Task: estimate the DFT-r2SCAN result for Ru substituting for Fe in FeAl [Pm-3m] (1 in 16) (remark: doubtful: the cells may differ in a second way, such as a distortion that only some of them made, so their differences needn't come from the stated change).
Answer: average bond length at the dopant site (8 nearest neighbors) 2.553 angstrom